Calculated properties

Formula & Symmetry & System & Method & Electron band mass [mₑ] \\
\hline
Nb2MoO8 & Cmm2 & at 7.5 GPa & MS-PBEl & 1.35 \\